{"formula": "zinc blende aluminium nitride", "xc": "LDA", "unit-cell volume (8 atoms) [Å³]": 82.44}
{"formula": "Mg3HfZr5", "sg": "Cm", "xc": "r²SCAN", "unit-cell volume (Z = 2) [Å³]": 420.5, "volume per atom [Å³]": 23.36}
{"formula": "LiBeH2", "sg": "P4/mmm", "xc": "r²SCAN", "unit-cell volume [Å³]": 28.08, "number of formula units Z": 1, "volume per atom [Å³]": 7.020}
{"formula": "Ca2GeO4 (dicalcium germanate)", "sg": "Pbam", "xc": "HSE06", "unit-cell volume (14 atoms) [Å³]": 164.9, "volume per atom [Å³]": 11.78}